Calculated properties

crystal	space group	method	result
HgNi2S3	P-3m1	r2SCAN meta-GGA	average net Bader charge per Hg atom 0.31 e; average net Bader charge per Ni atom 0.61 e; average net Bader charge per S atom -0.51 e
Ni2TaAl	Fm-3m	r2SCAN meta-GGA	mean αL (1000 K) 10.8 ×10⁻⁶ K⁻¹; mean αL (1300 K) 10.9 ×10⁻⁶ K⁻¹